DFT results

Q: What does r²SCAN+rVV10 with HSE06 band edges give for S on Cl's site in C7H6Cl2N4 in P21/c (site 4e at 0.39 0.1 0.78, in equilibrium with the phases into which the crystal would decompose)?
A: The defect formation energy ΔHD,q (q = +1, EF = EV) is 1.14 eV, the defect formation energy ΔHD,q (q = 0, EF = EV) is 1.75 eV and the defect formation energy ΔHD,q (q = -1, EF = EV) is 3.94 eV.

Q: What does r²SCAN with HSE06 band edges give for the zinc vacancy in 15R-zinc sulfide (Wyck. 3a, frac. coords. 0 0 0, most defect-favoring growth limit) (remark: further charges may be stable)?
A: The defect formation energy ΔHD,q (q = +2, EF = EV) is 1.64 eV, the defect formation energy ΔHD,q (q = +1, EF = EV) is 2.54 eV, the defect formation energy ΔHD,q (q = 0, EF = EV) is 2.70 eV, the defect formation energy ΔHD,q (q = -1, EF = EV) is 3.17 eV and the defect formation energy ΔHD,q (q = -2, EF = EV) is 4.50 eV.

Q: What does r²SCAN+rVV10 with HSE06 band edges give for the silver vacancy in BaAgSb in P63/mmc (in the growth environment that most promotes this defect)?
A: The defect formation energy ΔHD,q (q = 0, EF = EV) is 0.06 eV and the defect formation energy ΔHD,q (q = -1, EF = EV) is 0.07 eV.

Task: estimate the r²SCAN with HSE06 band edges result for N on O's site in BaBPO5 in P3221 (site 6c at 0.14 0.32 0.96, in the growth that favours it most).
Answer: defect formation energy ΔHD,q (q = 0, EF = EV) 2.43 eV and defect formation energy ΔHD,q (q = -1, EF = EV) 4.79 eV

Task: estimate the r²SCAN with HSE06 band edges result for fluorine substituting for selenium in RhSbSe in P213 (in the growth environment that most promotes this defect) (remark: further charges may be stable).
Answer: defect formation energy ΔHD,q (q = +1, EF = EV) 0.67 eV and defect formation energy ΔHD,q (q = 0, EF = EV) 1.81 eV

Q: What does r²SCAN+rVV10 with HSE06 band edges give for magnesium substituting for gallium in GaPoBr in P21/c (in the growth environment that most promotes this defect) (remark: further charges may be stable)?
A: The defect formation energy ΔHD,q (q = 0, EF = EV) is 1.74 eV and the defect formation energy ΔHD,q (q = -1, EF = EV) is 2.63 eV.

Task: estimate the r²SCAN with HSE06 band edges result for oxygen substituting for selenium in ruthenium diselenide in Pa-3 (in the growth environment that most promotes this defect) (remark: further charges may be stable).
Answer: defect formation energy ΔHD,q (q = +4, EF = EV) 0.59 eV, defect formation energy ΔHD,q (q = +3, EF = EV) 0.73 eV, defect formation energy ΔHD,q (q = +1, EF = EV) 1.52 eV and defect formation energy ΔHD,q (q = 0, EF = EV) 1.88 eV

Q: What does r²SCAN+rVV10 with HSE06 band edges give for phosphorus substituting for sulfur in gallium(II) sulfide in R-3m (in the growth environment that most promotes this defect)?
A: The defect formation energy ΔHD,q (q = 0, EF = EV) is 1.63 eV and the defect formation energy ΔHD,q (q = -1, EF = EV) is 2.02 eV.